Simulation summary

LDA run on rhombohedral La2O3 (space group R-3c) finished: volume of the conventional unit cell (hexagonal axes, 30 atoms) = 500.1 Å³
PET-MAD-S 1.6 (machine-learned potential) run on hexagonal Rb2Ag2SeTe (space group P-6m2) finished: volume of the conventional unit cell = 193.2 Å³, number of formula units Z = 1, volume per atom = 32.20 Å³
r²SCAN run on tetragonal ThPt2B2C (space group I4/mmm) finished: volume of the conventional unit cell = 159.8 Å³, number of atoms in the cell = 12
MACE-MPA-0 (machine-learned potential) run on HfZr2Cr (space group Pmmm) finished: volume of the conventional unit cell (4 atoms) = 82.65 Å³, volume per atom = 20.66 Å³
r²SCAN run on tetragonal Ba16O15(O2) (space group I4/mmm) finished: volume of the conventional unit cell (66 atoms) = 1384 Å³
HSE06 run on olivine-type NaLuSiO4 finished: volume of the conventional unit cell (Z = 4) = 357.0 Å³
r²SCAN run on orthorhombic Mg2CdZnS4 (space group Pmn2_1) finished: volume of the conventional unit cell = 360.0 Å³, number of atoms in the cell = 16
r²SCAN run on CdHgSe2 (space group P4/mmm) finished: volume of the conventional unit cell (4 atoms) = 93.27 Å³, volume per atom = 23.32 Å³
PET-OMAD-S (machine-learned potential) run on triclinic Ag2SnGeSi2P6 (space group P1) finished: volume of the conventional unit cell = 247.9 Å³, number of formula units Z = 1
r²SCAN run on trigonal Ca3Hf2N4 (space group P-3m1) finished: volume of the conventional unit cell = 136.6 Å³, number of atoms in the cell = 9, volume per atom = 15.18 Å³
LDA run on antifluorite K2Te finished: volume of the conventional unit cell (12 atoms) = 496.8 Å³
HSEsol run on rock-salt TmAs finished: volume of the conventional unit cell = 181.8 Å³, number of formula units Z = 4
GFN1-xTB (tight binding) run on monoclinic In3AlN4 (space group Pm) finished: volume of the conventional unit cell = 128.4 Å³, number of formula units Z = 1
r²SCAN run on KTaO3 (space group Cmmm) finished: volume of the conventional unit cell = 268.4 Å³, number of atoms in the cell = 20, volume per atom = 13.42 Å³
r²SCAN run on rutile GeO2 (space group P4_2/mnm) finished: volume of the conventional unit cell (6 atoms) = 56.48 Å³
PET-OMat-S (machine-learned potential) run on tetragonal InPb4Te5 (space group I4/mmm) finished: volume of the conventional unit cell (Z = 2) = 693.8 Å³
PBEsol run on tetragonal Rh5Zn (space group P4/mmm) finished: volume of the conventional unit cell = 80.60 Å³, number of formula units Z = 1
rVV10+SOC run on rock-salt PbSe finished: volume of the conventional unit cell (8 atoms) = 241.7 Å³
r²SCAN run on Cr2RhB2 (space group Immm) finished: volume of the conventional unit cell (10 atoms) = 104.1 Å³, volume per atom = 10.41 Å³
SCAN run on hexagonal Ru2B3 (space group P6_3/mmc) finished: volume of the conventional unit cell (10 atoms) = 92.33 Å³
PBEsol+U run on BaAl2ZrO6 (space group R32) finished: volume of the conventional unit cell (hexagonal axes) = 322.1 Å³, number of formula units Z = 3
MACE-MPA-0 (machine-learned potential) run on AgAl2Se4 (space group P-42m) finished: volume of the conventional unit cell (7 atoms) = 184.3 Å³
r²SCAN run on orthorhombic ErZr3Ir2 (space group Pmc2_1) finished: volume of the conventional unit cell = 253.7 Å³, number of atoms in the cell = 12
r2SCAN+rVV10 run on rhombohedral KPo4Te3 (space group R-3m) finished: volume of the conventional unit cell (hexagonal axes, 24 atoms) = 870.2 Å³
r²SCAN run on YZrPSe (space group R3m) finished: volume of the conventional unit cell (hexagonal axes, Z = 3) = 257.8 Å³
SevenNet-0 (machine-learned potential) run on triclinic Cd4HfSn3O12 (space group P-1) finished: volume of the conventional unit cell (20 atoms) = 253.8 Å³
r²SCAN run on orthorhombic Rb4NaYO4 (space group I222) finished: volume of the conventional unit cell (20 atoms) = 435.8 Å³, volume per atom = 21.79 Å³
HSE06 run on W3Mo3Al2 (space group Pmm2) finished: volume of the conventional unit cell = 120.7 Å³, number of formula units Z = 1, volume per atom = 15.08 Å³
r²SCAN run on BiNbO4 (space group Pnna) finished: volume of the conventional unit cell = 335.8 Å³, number of formula units Z = 4, volume per atom = 13.99 Å³
r²SCAN run on orthorhombic Y3Ni2Al2Si2 (space group Amm2) finished: volume of the conventional unit cell (Z = 2) = 327.1 Å³, volume per atom = 18.17 Å³
rev-vdW-DF2 run on AgPO3 (space group R3m) finished: volume of the conventional unit cell (hexagonal axes) = 205.1 Å³, number of formula units Z = 3, volume per atom = 13.67 Å³
PBE run on face-centered cubic Ag finished: volume of the conventional unit cell = 71.34 Å³, number of atoms in the cell = 4